According to ab initio molecular dynamics (r2SCAN, at a learned potential's melting point), Nb2B3 (niobium boride) [No. 63] has a latent heat of fusion (AIMD) of 335.0 kJ/mol, a solid-to-liquid volumetric change at the melting point of 14.0 %, a mean atomic volume of the crystal at the computed melting point from first-principles molecular dynamics of 11.05 Å³ per atom, a density ρ in the molten state at the predicted melting temperature (ab initio MD) of 5.76 g/cc and an AIMD density of states at the Fermi level of the liquid at the calculated melting point of 0.48 per eV and atom. At the ab initio molecular dynamics (r2SCAN, at a learned potential's melting point) level, LiTm3In4 intermetallic [No. 229] (temperature: melting, phases: both) shows a latent heat of fusion (AIMD) of 136.0 kJ/mol, a solid-to-liquid volumetric change at the melting point of 5.6 %, a density ρ in the molten state at the predicted melting temperature (ab initio MD) of 7.42 g/cc, an AIMD density of states at the Fermi level of the liquid at the calculated melting point of 0.63 per eV and atom and a mean atomic volume of the crystal at the computed melting point from first-principles molecular dynamics of 25.76 Å³ per atom. According to ab initio molecular dynamics (r2SCAN, at a learned potential's melting point), Sc3Ni4Ge4 (scandium nickel germanide) [No. 71] has a latent heat of fusion (AIMD) of 322 kJ/mol, a solid-to-liquid volumetric change at the melting point of 7.1 %, a mean atomic volume of the crystal at the computed melting point from first-principles molecular dynamics of 16.09 Å³ per atom, a density ρ in the molten state at the predicted melting temperature (ab initio MD) of 5.78 g/cc, an AIMD mean atomic diffusivity in the liquid at the calculated T_m of 1.8 10⁻⁵ cm²/s and an AIMD density of states at the Fermi level of the liquid at the calculated melting point of 0.59 per eV and atom. At the ab initio molecular dynamics (r2SCAN, at a learned potential's melting point) level, Zr5NiSb3 (zirconium nickel antimonide) [No. 193] shows a latent heat of fusion (AIMD) of 313.2 kJ/mol, a solid-to-liquid volumetric change at the melting point of 9.5 %, a mean atomic volume of the crystal at the computed melting point from first-principles molecular dynamics of 22.35 Å³ per atom, a density ρ in the molten state at the predicted melting temperature (ab initio MD) of 6.63 g/cc, an AIMD mean atomic diffusivity in the liquid at the calculated T_m of 1.6 10⁻⁵ cm²/s and an AIMD density of states at the Fermi level of the liquid at the calculated melting point of 0.89 per eV and atom. According to ab initio molecular dynamics (r2SCAN+rVV10, at a learned potential's melting point), La8CdSn5 intermetallic [No. 82] has a latent heat of fusion (AIMD) of 203 kJ/mol, a solid-to-liquid volumetric change at the melting point of -1.4 %, a mean atomic volume of the crystal at the computed melting point from first-principles molecular dynamics of 34.97 Å³ per atom, a density ρ in the molten state at the predicted melting temperature (ab initio MD) of 6.25 g/cc, an AIMD mean atomic diffusivity in the liquid at the calculated T_m of 0.3 10⁻⁵ cm²/s and an AIMD density of states at the Fermi level of the liquid at the calculated melting point of 0.91 per eV and atom. According to ab initio molecular dynamics (r2SCAN, at a learned potential's melting point), B2 CaTl has a latent heat of fusion (AIMD) of 41.8 kJ/mol, a solid-to-liquid volumetric change at the melting point of 12.9 %, a mean atomic volume of the crystal at the computed melting point from first-principles molecular dynamics of 31.71 Å³ per atom, a density ρ in the molten state at the predicted melting temperature (ab initio MD) of 5.67 g/cc and an AIMD density of states at the Fermi level of the liquid at the calculated melting point of 0.67 per eV and atom. At the ab initio molecular dynamics (r2SCAN, at a learned potential's melting point) level, PrNiGe3 (praseodymium nickel germanide) [No. 65] shows a latent heat of fusion (AIMD) of 150.5 kJ/mol, a solid-to-liquid volumetric change at the melting point of 8.9 %, a mean atomic volume of the crystal at the computed melting point from first-principles molecular dynamics of 20.05 Å³ per atom, a density ρ in the molten state at the predicted melting temperature (ab initio MD) of 6.35 g/cc, an AIMD mean atomic diffusivity in the liquid at the calculated T_m of 2.2 10⁻⁵ cm²/s and an AIMD density of states at the Fermi level of the liquid at the calculated melting point of 0.51 per eV and atom. According to ab initio molecular dynamics (r2SCAN, at a learned potential's melting point), LaPt2Si2 (lanthanum platinum silicide) [No. 129] has a latent heat of fusion (AIMD) of 182.5 kJ/mol, a solid-to-liquid volumetric change at the melting point of 10.8 %, a mean atomic volume of the crystal at the computed melting point from first-principles molecular dynamics of 19.78 Å³ per atom, a density ρ in the molten state at the predicted melting temperature (ab initio MD) of 8.87 g/cc and an AIMD density of states at the Fermi level of the liquid at the calculated melting point of 0.47 per eV and atom.